Simulation summary

Ca6PtHg3 in Immm, No. 71; DFT-r2SCAN; density: 6.01 g/cm^3; energy relative to competing phases: 27 meV per atom; crystal binding energy relative to isolated atoms: 2.56 eV per atom; density of states at the Fermi level: 0.55 per eV per atom
Li2CaAs2 in I4/mmm, No. 139; DFT-r2SCAN; density: 3.54 g/cm^3; energy relative to competing phases: 25 meV per atom; crystal binding energy relative to isolated atoms: 3.14 eV per atom; density of states at the Fermi level: 0.09 per eV per atom
Cd3ZnS4 in P-43m, No. 215; DFT-r2SCAN; density: 4.63 g/cm^3; energy relative to competing phases: 13 meV per atom; crystal binding energy relative to isolated atoms: 2.90 eV per atom
CoSn2 in I4/mcm, No. 140; DFT-r2SCAN; density: 9.04 g/cm^3; energy relative to competing phases: 112 meV per atom; crystal binding energy relative to isolated atoms: 3.64 eV per atom; density of states at the Fermi level: 0.29 per eV per atom
La3Ru8B6 in Fmmm, No. 69; DFT-r2SCAN; density: 8.98 g/cm^3; energy relative to competing phases: 42 meV per atom; crystal binding energy relative to isolated atoms: 6.32 eV per atom; density of states at the Fermi level: 0.70 per eV per atom
Ni3HgSnS2 in R-3m, No. 166; DFT-r2SCAN; density: 8.06 g/cm^3; crystal binding energy relative to isolated atoms: 3.71 eV per atom; density of states at the Fermi level: 0.301 per eV per atom
ScCo2Al in Fm-3m, No. 225; DFT-r2SCAN; density: 6.00 g/cm^3; energy relative to competing phases: 4 meV per atom; crystal binding energy relative to isolated atoms: 4.69 eV per atom; density of states at the Fermi level: 0.30 per eV per atom
BaTe2S in Cmcm, No. 63; optB86b-vdW; density: 5.47 g/cm^3; energy relative to competing phases: 138 meV per atom; density of states at the Fermi level: 0.83 per eV per atom
rock-salt LiCl in Fm-3m, No. 225; DFT-r2SCAN; density: 2.11 g/cm^3; energy relative to competing phases: -2017 meV per atom; crystal binding energy relative to isolated atoms: 3.51 eV per atom [expt.: density 2.068 g/cm³ (rock-salt, 298 K), cohesive energy 3.42 eV per atom (NaCl structure)]
InBr in Cmcm, No. 63; r2SCAN+rVV10; density: 5.20 g/cm^3; energy relative to competing phases: -19 meV per atom; crystal binding energy relative to isolated atoms: 2.81 eV per atom [expt.: density 4.96 g/cm³ (orthorhombic, 298 K)]
MnVO3 in Cc, No. 9; DFT-r2SCAN; density: 5.02 g/cm^3; crystal binding energy relative to isolated atoms: 5.64 eV per atom; density of states at the Fermi level: 0.144 per eV per atom
RhPdAs in P-62m, No. 189; DFT-r2SCAN; density: 10.59 g/cm^3; crystal binding energy relative to isolated atoms: 4.62 eV per atom; density of states at the Fermi level: 0.24 per eV per atom
LiSnAs in R3m; DFT-r2SCAN; density: 4.55 g/cm^3; energy relative to competing phases: 51 meV per atom; crystal binding energy relative to isolated atoms: 2.94 eV per atom
KBaMo2O6 in F-43m; r2SCAN+U; density: 5.91 g/cm^3; energy relative to competing phases: 6 meV per atom
Cs2PdI2Cl4 in I4/mmm, No. 139; r2SCAN+rVV10; density: 4.43 g/cm^3; energy relative to competing phases: -28 meV per atom; crystal binding energy relative to isolated atoms: 2.94 eV per atom
Cs2UO4 in I4/mmm; DFT-r2SCAN; density: 6.49 g/cm^3; energy relative to competing phases: -107 meV per atom; crystal binding energy relative to isolated atoms: 5.44 eV per atom [expt.: density 6.57 g/cm³ (ceramic, 298 K, theoretical density from X-ray lattice parameters, hot-pressed sample, powder XRD)]
Th3IrZn3Ga2 in P-62m, No. 189; DFT-r2SCAN; density: 10.57 g/cm^3; energy relative to competing phases: 59 meV per atom; crystal binding energy relative to isolated atoms: 4.49 eV per atom; density of states at the Fermi level: 0.45 per eV per atom
AlInN2 in R-3m, No. 166; DFT-PBEsol; density: 6.778 g/cm^3; average distance from each atom to its closest neighbor: 2.139 Å; unit-cell edge length a: 3.074 Å; cell length c: 15.25 Å; Al-site bond length averaged over the 6 nearest neighbours: 2.091 Å
BiOF in P4mm; DFT-PBE; density: 8.34 g/cm^3; energy relative to competing phases: 78 meV per atom; crystal binding energy relative to isolated atoms: 3.99 eV per atom [expt.: BiOF (zavaritskite, P4/nmm): density 9 g/cm³ (synthetic)]
CrGe in Amm2, No. 38; DFT-r2SCAN; density: 6.39 g/cm^3; crystal binding energy relative to isolated atoms: 3.64 eV per atom; density of states at the Fermi level: 0.554 per eV per atom
Cs2ZnMn2Se4 in P4_2/nnm, No. 134; r2SCAN+rVV10; density: 4.87 g/cm^3; energy relative to competing phases: 28 meV per atom; crystal binding energy relative to isolated atoms: 3.49 eV per atom
CaRuCuGa in R3m, No. 160; DFT-r2SCAN; density: 5.81 g/cm^3; crystal binding energy relative to isolated atoms: 3.94 eV per atom; density of states at the Fermi level: 0.501 per eV per atom
Ni3Pd3Ge2As in P-62m; DFT (LDA); density: 10.28 g/cm^3; density of states at the Fermi level: 0.21 per eV per atom
KPaO3 in Pm-3m; DFT-r2SCAN; density: 6.39 g/cm^3; crystal binding energy relative to isolated atoms: 6.49 eV per atom